DFT results

## D022 VPd<sub>3</sub>
r2SCAN results
phonon contribution to the entropy (T = 50 K): 14.0 J/(mol K)
phonon contribution to the entropy (T = 100 K): 47.6 J/(mol K)
phonon contribution to the entropy (T = 200 K): 102.8 J/(mol K)
phonon contribution to the entropy (T = 298 K): 139.6 J/(mol K)
phonon contribution to the entropy (T = 600 K): 207.6 J/(mol K)
phonon contribution to the entropy (T = 1000 K): 258.4 J/(mol K)

## Ti4CrN4 in I4/m
PBEsol+DMFT results
Sommerfeld parameter γ: 14.454 mJ/(mol K²)

## La<sub>2</sub>MgIr<sub>3</sub>P<sub>4</sub> in P-4m2
r2SCAN results
ΔE<sub>hull</sub>: 50 meV atom⁻¹
cohesive energy E<sub>c</sub>: 5.56 eV per atom
DOS at E<sub>F</sub>: 0.33 per eV per atom
unenhanced Sommerfeld coefficient γ: 7.8 mJ/(mol K²)
crystallographic density D<sub>x</sub>: 9.39 g/cm^3
formation enthalpy with spin-orbit coupling: -1.108 eV per atom

## Ti<sub>10</sub>VBi<sub>5</sub> in I422
r2SCAN results
ΔE<sub>hull</sub>: 49 meV atom⁻¹
cohesive energy E<sub>c</sub>: 4.12 eV per atom
DOS at E<sub>F</sub>: 0.73 per eV per atom
unenhanced Sommerfeld coefficient γ: 27.7 mJ/(mol K²)
crystallographic density D<sub>x</sub>: 8.41 g/cm^3
formation enthalpy with spin-orbit coupling: -0.151 eV per atom

## ZnIn<sub>2</sub>Te<sub>2</sub>Se<sub>2</sub> in C2
r2SCAN+rVV10 results
molar heat capacity at constant volume at 50 K: 77.0 J/(mol K)
molar heat capacity at constant volume at 100 K: 130.9 J/(mol K)
molar heat capacity at constant volume at 200 K: 161.0 J/(mol K)
molar heat capacity at constant volume at 298 K: 168.0 J/(mol K)
molar heat capacity at constant volume at 600 K: 172.9 J/(mol K)
molar heat capacity at constant volume at 1000 K: 174.3 J/(mol K)

## AuCu4Tb in F-43m
r2SCAN results
remark: 4f levels left out
ΔE<sub>hull</sub>: 0.0 meV atom⁻¹
DOS at E<sub>F</sub>: 0.51 per eV per atom
unenhanced Sommerfeld coefficient γ: 7.20 mJ/(mol K²)
crystallographic density D<sub>x</sub>: 11.49 g/cm^3
formation enthalpy with spin-orbit coupling: -0.364 eV per atom

## MoIr in P4/mmm
r2SCAN results
entropy (298.15 K): 67.52 J/(mol K)

## amorphous Si81H7N7C5 at 2.258 g/cm³
r2SCAN+rVV10 results
remark: a learned potential made the glass
S<sub>vib</sub>(300 K): 2.14 k_B per atom
zero-point energy (ZPE): 77.9 meV atom⁻¹

## Sc<sub>6</sub>Rh<sub>2</sub>Al in Immm
r2SCAN results
ΔE<sub>hull</sub>: 18 meV atom⁻¹
cohesive energy E<sub>c</sub>: 4.90 eV per atom
DOS at E<sub>F</sub>: 0.95 per eV per atom
unenhanced Sommerfeld coefficient γ: 20.16 mJ/(mol K²)
crystallographic density D<sub>x</sub>: 4.48 g/cm^3

## Ca<sub>4</sub>PdAg in C2/c
r2SCAN results
ΔE<sub>hull</sub>: 31 meV atom⁻¹
cohesive energy E<sub>c</sub>: 2.91 eV per atom
DOS at E<sub>F</sub>: 0.57 per eV per atom
unenhanced Sommerfeld coefficient γ: 7.98 mJ/(mol K²)
crystallographic density D<sub>x</sub>: 3.42 g/cm^3

## Ni10Si2Tb in P4/nmm
r2SCAN results
ΔE<sub>hull</sub>: 16 meV atom⁻¹
DOS at E<sub>F</sub>: 0.78 per eV per atom
unenhanced Sommerfeld coefficient γ: 23.9 mJ/(mol K²)
crystallographic density D<sub>x</sub>: 8.77 g/cm^3
total magnetic moment μ<sub>tot</sub> excluding 4f electrons: 1 μB per formula unit

## MnInMoF<sub>6</sub> in P-31c
r2SCAN+U results
phonon contribution to the entropy (T = 50 K): 46.8 J/(mol K)
phonon contribution to the entropy (T = 100 K): 107.1 J/(mol K)
phonon contribution to the entropy (T = 200 K): 207.9 J/(mol K)
phonon contribution to the entropy (T = 298 K): 282.6 J/(mol K)
phonon contribution to the entropy (T = 600 K): 428.4 J/(mol K)
phonon contribution to the entropy (T = 1000 K): 540.9 J/(mol K)

## Mg<sub>6</sub>PdGa in I4/mmm
r2SCAN results
ΔE<sub>hull</sub>: 60 meV atom⁻¹
cohesive energy E<sub>c</sub>: 2.37 eV per atom
DOS at E<sub>F</sub>: 0.28 per eV per atom
unenhanced Sommerfeld coefficient γ: 5.36 mJ/(mol K²)
crystallographic density D<sub>x</sub>: 3.41 g/cm^3

## Ca<sub>2</sub>Rh<sub>4</sub>AlSi<sub>3</sub> in P-4m2
r2SCAN results
ΔE<sub>hull</sub>: 53 meV atom⁻¹
cohesive energy E<sub>c</sub>: 5.33 eV per atom
DOS at E<sub>F</sub>: 0.42 per eV per atom
unenhanced Sommerfeld coefficient γ: 9.9 mJ/(mol K²)
crystallographic density D<sub>x</sub>: 5.95 g/cm^3

## Sr<sub>2</sub>MoWO<sub>6</sub> in C2/m
PBEsol+DMFT results
Sommerfeld parameter γ: 20.84 mJ/(mol K²)

## FeCo<sub>3</sub>B<sub>2</sub> in Fmm2
PBEsol+DMFT results
Sommerfeld parameter γ: 88.08 mJ/(mol K²)

## GeIrSe in P21
r2SCAN results
phonon contribution to the entropy (T = 50 K): 6.0 J/(mol K)
phonon contribution to the entropy (T = 100 K): 25.8 J/(mol K)
phonon contribution to the entropy (T = 200 K): 63.6 J/(mol K)
phonon contribution to the entropy (T = 298 K): 90.6 J/(mol K)
phonon contribution to the entropy (T = 600 K): 140.7 J/(mol K)
phonon contribution to the entropy (T = 1000 K): 178.5 J/(mol K)

## Ba<sub>2</sub>AgSb in Fm-3m
r2SCAN+rVV10 results
molar heat capacity at constant volume at 50 K: 71.2 J/(mol K)
molar heat capacity at constant volume at 100 K: 90.8 J/(mol K)
molar heat capacity at constant volume at 200 K: 97.6 J/(mol K)
molar heat capacity at constant volume at 298 K: 98.8 J/(mol K)
molar heat capacity at constant volume at 600 K: 99.6 J/(mol K)
molar heat capacity at constant volume at 1000 K: 99.6 J/(mol K)

## Fe<sub>0.61</sub>B<sub>0.29</sub>Ti<sub>0.1</sub> glass
r2SCAN results
remark: a learned potential made the glass
S<sub>vib</sub>(300 K): 2.77 k_B per atom
zero-point energy (ZPE): 54.3 meV atom⁻¹

## HoCu3Fe4O12 in Im-3
r2SCAN+U results
phonon contribution to the entropy (T = 50 K): 22 J/(mol K)
phonon contribution to the entropy (T = 100 K): 82 J/(mol K)
phonon contribution to the entropy (T = 200 K): 232 J/(mol K)
phonon contribution to the entropy (T = 298 K): 368 J/(mol K)
phonon contribution to the entropy (T = 600 K): 668 J/(mol K)
phonon contribution to the entropy (T = 1000 K): 910 J/(mol K)

## Fe<sub>4</sub>Pd<sub>4</sub>Pt in I4/mmm
r2SCAN results
ΔE<sub>hull</sub>: 65 meV atom⁻¹
cohesive energy E<sub>c</sub>: 4.65 eV per atom
DOS at E<sub>F</sub>: 0.77 per eV per atom
unenhanced Sommerfeld coefficient γ: 16.38 mJ/(mol K²)
crystallographic density D<sub>x</sub>: 11.17 g/cm^3
formation enthalpy with spin-orbit coupling: -0.122 eV per atom

## ScAl5 in Cmmm
r2SCAN results
ΔE<sub>hull</sub>: 65 meV atom⁻¹
cohesive energy E<sub>c</sub>: 3.92 eV per atom
DOS at E<sub>F</sub>: 0.33 per eV per atom
unenhanced Sommerfeld coefficient γ: 4.74 mJ/(mol K²)
crystallographic density D<sub>x</sub>: 2.96 g/cm^3

## Ba<sub>2</sub>RhPtSn<sub>4</sub> in Amm2
r2SCAN results
ΔE<sub>hull</sub>: 3 meV atom⁻¹
cohesive energy E<sub>c</sub>: 4.29 eV per atom
DOS at E<sub>F</sub>: 0.41 per eV per atom
unenhanced Sommerfeld coefficient γ: 7.76 mJ/(mol K²)
crystallographic density D<sub>x</sub>: 8.00 g/cm^3
formation enthalpy with spin-orbit coupling: -0.753 eV per atom

## RhPd in I4<sub>1</sub>/amd, uniaxially strained by +3% along [001]
PBEsol+DMFT results
Sommerfeld parameter γ: 11.384 mJ/(mol K²)

## MgSeO<sub>4</sub> in Cmce
r2SCAN results
molar heat capacity at constant volume at 50 K: 16.2 J/(mol K)
molar heat capacity at constant volume at 100 K: 47.4 J/(mol K)
molar heat capacity at constant volume at 200 K: 87.0 J/(mol K)
molar heat capacity at constant volume at 298 K: 108.0 J/(mol K)
molar heat capacity at constant volume at 600 K: 134.4 J/(mol K)
molar heat capacity at constant volume at 1000 K: 143.4 J/(mol K)

## Ni<sub>6</sub>ZnAl<sub>8</sub> in R-3
r2SCAN results
ΔE<sub>hull</sub>: 33 meV atom⁻¹
cohesive energy E<sub>c</sub>: 4.45 eV per atom
DOS at E<sub>F</sub>: 0.26 per eV per atom
unenhanced Sommerfeld coefficient γ: 9.2 mJ/(mol K²)
crystallographic density D<sub>x</sub>: 5.19 g/cm^3

## Mg<sub>6</sub>AgAu<sub>3</sub> in P2<sub>1</sub>/m
r2SCAN results
ΔE<sub>hull</sub>: 44 meV atom⁻¹
cohesive energy E<sub>c</sub>: 2.78 eV per atom
DOS at E<sub>F</sub>: 0.29 per eV per atom
unenhanced Sommerfeld coefficient γ: 6.7 mJ/(mol K²)
crystallographic density D<sub>x</sub>: 7.67 g/cm^3
formation enthalpy with spin-orbit coupling: -0.445 eV per atom

## ScNiSi<sub>2</sub> in Cmcm, temperature: melting, phases: both
ab initio molecular dynamics (r2SCAN, at a learned potential's melting point) results
AIMD enthalpy change on melting: 131.2 kJ/mol
ΔV<sub>fus</sub>/V<sub>solid</sub>: 6.7 %
AIMD liquid density at the calculated melting point: 3.95 g/cm^3
mean atomic D<sub>liq</sub> at the calculated T<sub>m</sub> (ab initio MD): 2.1 10⁻⁵ cm²/s
DFT-MD melt DOS(E<sub>F</sub>) at the computed melting point: 0.52 per eV and atom
solid-phase volume V<sub>s</sub> at the calculated T<sub>m</sub> (AIMD): 15.73 Å³/atom

## TaIrRhZn in Imm2
PBEsol+DMFT results
Sommerfeld parameter γ: 2.724 mJ/(mol K²)

## Mn<sub>5</sub>Rh<sub>6</sub>Ga in Immm
r2SCAN results
ΔE<sub>hull</sub>: 0.0 meV atom⁻¹
cohesive energy E<sub>c</sub>: 4.81 eV per atom
DOS at E<sub>F</sub>: 0.47 per eV per atom
unenhanced Sommerfeld coefficient γ: 13.3 mJ/(mol K²)
crystallographic density D<sub>x</sub>: 9.58 g/cm^3

## TiSi in P4/mmm
PBEsol+DMFT results
Sommerfeld parameter γ: 2.722 mJ/(mol K²)

## Nb3Mn in Immm
r2SCAN results
ΔE<sub>hull</sub>: 85 meV atom⁻¹
cohesive energy E<sub>c</sub>: 5.56 eV per atom
DOS at E<sub>F</sub>: 0.93 per eV per atom
unenhanced Sommerfeld coefficient γ: 8.80 mJ/(mol K²)
crystallographic density D<sub>x</sub>: 8.21 g/cm^3